{"formula": "TaV3C4", "sg": "Pm-3m", "xc": "PBEsol+DMFT", "electronic specific-heat coefficient γ [mJ/(mol K²)]": 12.128}
{"formula": "Sc3Au9Zn2", "sg": "Immm", "xc": "r2SCAN meta-GGA", "energy above the convex hull [meV atom⁻¹]": 111, "cohesive energy [eV per atom]": 3.80, "DOS at the Fermi level [per eV per atom]": 0.46, "bare Sommerfeld coefficient [mJ/(mol K²)]": 15.3, "volumetric mass density [g/cm^3]": 13.18, "formation energy with SOC [eV per atom]": -0.544}